Calculated properties

* LiMgIrZn (#216): PBEsol cell volume (Z = 4) 228.0 Å³
* ScSi2NbO8 (I-4m2): LDA cell volume 242.8 Å³, number of atoms in the cell 24
* In3GaTe4 (Pmmm): PBEsol cell volume 225.2 Å³, number of formula units Z 1
* SrCuBiS3 (#63): PBEsol cell volume (Z = 4) 524.9 Å³
* CuAu-ordered InGaP2: PBEsol cell volume 90.54 Å³, number of formula units Z 1
* Cr2Os7C (#187): r2SCAN cell volume 127.3 Å³, number of atoms in the cell 10
* Zn2BeO3 (#36): r2SCANh cell volume 234.5 Å³, number of formula units Z 4
* 2H-SiC (P63mc): PBEsol cell volume (4 atoms) 41.43 Å³, volume per atom 10.36 Å³
* Ag4H3F (I4/mmm): PBEsol cell volume 185.2 Å³, number of formula units Z 2, volume per atom 11.58 Å³
* LaPrSn6 (P4/mmm): r2SCAN cell volume (8 atoms) 219.5 Å³
* SnNi2SeS2 (C2/m): SevenNet-l3i5 (machine-learned potential) cell volume 460.4 Å³, number of atoms in the cell 24
* Sc2PSe (#123): TM cell volume (4 atoms) 76.67 Å³, volume per atom 19.17 Å³